DFT results

compound & method & remark & result \\
\hline
In0.5Al0.5As0.4375Sb0.5625/GaSb on GaSb(001) & HSE06 + SOC & - & electron barrier from the first layer into the second 0.018 eV; hole barrier from the first layer into the second -0.431 eV; calculated first layer's gap 1.003 eV; calculated second layer's gap 0.589 eV \\
SiGe (75% Ge)/SiGe (25% Ge) heterojunction, (110) orientation, at the in-plane lattice constant of Si0.25Ge0.75 & HSE06 + SOC & - & electron barrier from the first layer into the second -0.326 eV; hole barrier from the first layer into the second 0.301 eV; calculated first layer's gap 0.943 eV; calculated second layer's gap 0.917 eV \\
PbSn0.25Ti0.75O3/K0.5Ag0.5NbO3 heterojunction, (001) orientation, at the in-plane lattice constant of AgTaO3 & a dielectric-dependent hybrid + SOC & this method failed a lab check: barrier for electrons & electron barrier from the first layer into the second -0.473 eV \\
In0.25Ga0.75As0.375P0.625/AlGaAs (12.5% Al) heterojunction, (001) orientation, at the in-plane lattice constant of GaAs & HSE06 + SOC & - & electron barrier from the first layer into the second -0.041 eV; hole barrier from the first layer into the second -0.155 eV; calculated first layer's gap 1.634 eV; calculated second layer's gap 1.439 eV \\
SrHf0.5Sn0.5O3/LaScO3 heterojunction, (001) orientation, at the in-plane lattice constant of LaScO3 & a dielectric-dependent hybrid + SOC & this method failed a lab check: barrier for electrons & electron barrier from the first layer into the second 0.0289 eV \\
Si0.0625Ge0.9375/Si0.5Ge0.5 on Ge(001) & HSE06 + SOC & - & electron barrier from the first layer into the second -0.341 eV; hole barrier from the first layer into the second 0.248 eV; calculated first layer's gap 0.760 eV; calculated second layer's gap 0.668 eV \\
GaAs/AlAs0.5625P0.4375 on GaAs(001) & HSE06 + SOC & - & electron barrier from the first layer into the second -0.121 eV; hole barrier from the first layer into the second 0.730 eV; calculated first layer's gap 1.30 eV; calculated second layer's gap 1.91 eV \\
InGaAs (25% In)/GaAs heterojunction, (001) orientation, at the in-plane lattice constant of In0.25Ga0.75As & HSE06 + SOC & - & electron barrier from the first layer into the second 0.204 eV; hole barrier from the first layer into the second -0.0592 eV; calculated first layer's gap 0.883 eV; calculated second layer's gap 1.03 eV \\
GaAs/InGaP (56.25% In) heterojunction, (001) orientation, at the in-plane lattice constant of GaAs & HSE06 + SOC & - & electron barrier from the first layer into the second 0.102 eV; hole barrier from the first layer into the second 0.429 eV; calculated first layer's gap 1.30 eV; calculated second layer's gap 1.84 eV \\
InGaP (62.5% In)/InGaP (75% In) heterojunction, (001) orientation, at the in-plane lattice constant of InP & HSE06 + SOC & - & electron barrier from the first layer into the second -0.060 eV; hole barrier from the first layer into the second 0.063 eV; calculated first layer's gap 1.334 eV; calculated second layer's gap 1.337 eV \\
GaAsP (6.25% P)/AlP heterojunction, (001) orientation, at the in-plane lattice constant of GaAs & HSE06 + SOC & - & electron barrier from the first layer into the second -0.365 eV; hole barrier from the first layer into the second 0.897 eV; calculated first layer's gap 1.35 eV; calculated second layer's gap 1.89 eV \\
In0.25Al0.5625Ga0.1875As/In0.6875Al0.3125As0.0625P0.9375 heterojunction, (001) orientation, at the in-plane lattice constant of GaAs & HSE06 + SOC & - & electron barrier from the first layer into the second -0.043 eV; hole barrier from the first layer into the second 0.307 eV; calculated first layer's gap 1.779 eV; calculated second layer's gap 2.042 eV \\
In0.9375Ga0.0625P/Zn0.4375Cd0.5625Se on InP(110) & HSE06 + SOC & this method failed a lab check: barrier for electrons & electron barrier from the first layer into the second -0.085 eV \\
Al0.0625Ga0.9375As0.5625Sb0.4375/In0.0625Al0.9375As0.8125Sb0.1875 heterojunction, (001) orientation, at the in-plane lattice constant of InP & HSE06 + SOC & - & electron barrier from the first layer into the second 0.252 eV; hole barrier from the first layer into the second 0.552 eV; calculated first layer's gap 0.764 eV; calculated second layer's gap 1.568 eV \\
ZnMgSe (43.75% Zn)/Cd0.8125Mg0.1875S0.5Se0.5 heterojunction, (110) orientation, at the in-plane lattice constant of InP & HSE06 + SOC & - & electron barrier from the first layer into the second -0.655 eV; hole barrier from the first layer into the second -0.097 eV; calculated first layer's gap 2.787 eV; calculated second layer's gap 2.036 eV \\
GaSb/InAlAs (93.75% In) heterojunction, (001) orientation, at the in-plane lattice constant of GaSb & HSE06 + SOC & - & electron barrier from the first layer into the second -0.804 eV; hole barrier from the first layer into the second 0.573 eV; calculated first layer's gap 0.589 eV; calculated second layer's gap 0.359 eV \\
SiSn (9.375% Sn)/Si heterojunction, (001) orientation, at the in-plane lattice constant of Si & HSE06 + SOC & - & electron barrier from the first layer into the second 0.0290 eV; hole barrier from the first layer into the second 0.401 eV; calculated first layer's gap 0.693 eV; calculated second layer's gap 1.12 eV \\
KTa0.5Nb0.5O3/PbSnO3 heterojunction, (001) orientation, at the in-plane lattice constant of KTa0.5Nb0.5O3 & a dielectric-dependent hybrid + SOC & this method failed a lab check: barrier for electrons & electron barrier from the first layer into the second 0.376 eV \\
ZnO/Mg0.25Cd0.0625Zn0.6875O heterojunction, (10−10) orientation, at the in-plane lattice constant of ZnO & HSE06 + SOC & - & electron barrier from the first layer into the second 0.179 eV; calculated first layer's gap 2.47 eV; calculated second layer's gap 2.88 eV \\
InGaAs (87.5% In)/Al0.5Ga0.5As0.5Sb0.5 heterojunction, (001) orientation, at the in-plane lattice constant of In0.375Al0.625As & HSE06 + SOC & - & electron barrier from the first layer into the second 1.16 eV; hole barrier from the first layer into the second -0.0767 eV; calculated first layer's gap 0.376 eV; calculated second layer's gap 1.46 eV \\
BaSnO3/Ba0.5Sr0.5HfO3 heterojunction, (001) orientation, at the in-plane lattice constant of BaSnO3 & a dielectric-dependent hybrid + SOC & this method failed a lab check: barrier for electrons & electron barrier from the first layer into the second 3.04 eV \\
In0.25Ga0.75As0.3125Sb0.6875/In0.25Al0.75As0.25Sb0.75 on InAs(001) & HSE06 + SOC & - & electron barrier from the first layer into the second 0.844 eV; hole barrier from the first layer into the second 0.280 eV; calculated first layer's gap 0.336 eV; calculated second layer's gap 1.46 eV \\
AlP/Al0.6875Ga0.3125P on AlP(001) & HSE06 + SOC & - & electron barrier from the first layer into the second 0.163 eV; hole barrier from the first layer into the second -0.191 eV; calculated first layer's gap 2.250 eV; calculated second layer's gap 2.222 eV \\
Al0.6875Ga0.3125As0.5P0.5/AlAsP (50% P) heterojunction, (001) orientation, at the in-plane lattice constant of AlAs0.8125P0.1875 & HSE06 + SOC & - & electron barrier from the first layer into the second -0.158 eV; hole barrier from the first layer into the second 0.192 eV; calculated first layer's gap 1.928 eV; calculated second layer's gap 1.962 eV \\
InAs/ZnSe0.125Te0.875 on InAs(110) & HSE06 + SOC & this method failed a lab check: barrier for electrons & electron barrier from the first layer into the second 1.339 eV \\
In0.625Ga0.375As0.75Sb0.25/GaAsSb (93.75% Sb) heterojunction, (001) orientation, at the in-plane lattice constant of InAs & HSE06 + SOC & - & electron barrier from the first layer into the second 0.682 eV; hole barrier from the first layer into the second -0.268 eV; calculated first layer's gap 0.134 eV; calculated second layer's gap 0.548 eV \\
Si/SiGe (31.25% Ge) heterojunction, (001) orientation, at the in-plane lattice constant of Si0.75Ge0.25 & HSE06 + SOC & - & electron barrier from the first layer into the second 0.252 eV; hole barrier from the first layer into the second -0.204 eV; calculated first layer's gap 0.961 eV; calculated second layer's gap 1.009 eV \\
In0.8125Al0.1875As0.625P0.375/In0.6875Al0.1875Ga0.125P heterojunction, (001) orientation, at the in-plane lattice constant of InP & HSE06 + SOC & - & electron barrier from the first layer into the second 0.302 eV; hole barrier from the first layer into the second 0.228 eV; calculated first layer's gap 1.108 eV; calculated second layer's gap 1.639 eV \\
In0.1875Ga0.8125As0.0625Sb0.9375/In0.1875Al0.8125As0.1875Sb0.8125 heterojunction, (001) orientation, at the in-plane lattice constant of GaSb & HSE06 + SOC & - & electron barrier from the first layer into the second 0.619 eV; hole barrier from the first layer into the second 0.457 eV; calculated first layer's gap 0.380 eV; calculated second layer's gap 1.46 eV \\
InAsP (43.75% P)/InP heterojunction, (001) orientation, at the in-plane lattice constant of In0.6875Al0.3125As & HSE06 + SOC & - & electron barrier from the first layer into the second 0.263 eV; hole barrier from the first layer into the second 0.244 eV; calculated first layer's gap 0.753 eV; calculated second layer's gap 1.259 eV \\
AlGaN (43.75% Al)/GaN heterojunction, (10−10) orientation, at the in-plane lattice constant of GaN & HSE06 + SOC & - & electron barrier from the first layer into the second -0.427 eV; calculated first layer's gap 3.91 eV; calculated second layer's gap 3.22 eV \\
Sr0.5Pb0.5SnO3/BaTiO3 on BaTiO3(001) & a dielectric-dependent hybrid + SOC & this method failed a lab check: barrier for electrons & electron barrier from the first layer into the second -0.464 eV \\